Calculated properties

Compound; Symmetry; Functional; ρ(300 K) for 8 nm × 8 nm wire [μΩ-cm]
D022 Al3Ta; I4/mmm, No. 139; DFT-PBEsol; 69.1